ScAl(BO3)2 in R-3, valence-band holes
functional: HSE06+SOC
highest power factor over relaxation time (300 K): 18 ×10¹⁰ W/(m K² s)
highest power factor over relaxation time (600 K): 47 ×10¹⁰ W/(m K² s)
highest power factor over relaxation time (900 K): 59 ×10¹⁰ W/(m K² s)